{"formula": "kesterite copper zinc tin sulfide", "xc": "MACE-MPA-0 (machine-learned potential)", "volume of the conventional unit cell [Å³]": 326.3, "number of atoms in the cell": 16, "volume per atom [Å³]": 20.39}
{"formula": "LaO6SbSn", "sg": "P312, No. 149", "xc": "PBEsol", "unit cell volume (9 atoms) [Å³]": 128.1, "volume per atom [Å³]": 14.23}
{"formula": "barium indium fluoride Ba2InF7", "sg": "P4/mbm, No. 127", "xc": "r²SCAN", "unit cell volume [Å³]": 379.8, "number of atoms in the cell": 20}
{"formula": "wurtzite-derived zinc antimony nitride", "sg": "Cmc2_1, No. 36", "xc": "r²SCAN", "unit cell volume (24 atoms) [Å³]": 309.8, "volume per atom [Å³]": 12.91}
{"formula": "lanthanum disulphide (LaS2)", "sg": "C2/m, No. 12", "xc": "LDA", "cell volume [Å³]": 291.5, "number of formula units Z": 4}
{"formula": "K2Na3InCl6", "sg": "C2/m", "xc": "r2SCAN+rVV10", "unit cell volume [Å³]": 620.9, "number of atoms in the cell": 24}
{"formula": "CdMn2O4", "sg": "I41/a", "xc": "SevenNet-0 (machine-learned potential)", "remark": "not the ground state", "volume of the unit cell (Z = 4) [Å³]": 349.6}
{"formula": "Ti2Ni5Pd intermetallic", "sg": "Cmcm, No. 63", "xc": "PBE", "unit cell volume [Å³]": 396.2, "number of formula units Z": 4, "volume per atom [Å³]": 12.38}
{"formula": "Ba3LaAu4 intermetallic", "sg": "P4/mmm, No. 123", "xc": "r²SCAN", "conventional cell volume (Z = 1) [Å³]": 243.3, "volume per atom [Å³]": 30.41}
{"formula": "AgPS4Zn", "sg": "I-4, No. 82", "xc": "SevenNet-l3i5 (machine-learned potential)", "cell volume [Å³]": 320.7, "number of formula units Z": 2, "volume per atom [Å³]": 22.91}
{"formula": "Pb3Se2Te", "sg": "C2/c, No. 15", "xc": "GFN1-xTB (tight binding)", "volume of the conventional unit cell (24 atoms) [Å³]": 653.3, "volume per atom [Å³]": 27.22}
{"formula": "GdO4Sb", "sg": "I4_1/a, No. 88", "xc": "PBEsol", "conventional cell volume [Å³]": 306.9, "number of atoms in the cell": 24}
{"formula": "PbCdSeTe", "sg": "R3m", "xc": "LDA", "unit cell volume (hexagonal axes, Z = 3) [Å³]": 321.5}
{"formula": "V2FePt9 intermetallic", "sg": "P4/mmm, No. 123", "xc": "r²SCAN", "unit-cell volume (12 atoms) [Å³]": 177.0}
{"formula": "yttrium scandium gold carbide YSc2AuC", "sg": "P4/mmm, No. 123", "xc": "r²SCAN", "cell volume (5 atoms) [Å³]": 97.45, "volume per atom [Å³]": 19.49}
{"formula": "NiIn2 intermetallic", "sg": "Fm-3m, No. 225", "xc": "LAK", "conventional cell volume [Å³]": 252.3, "number of formula units Z": 4}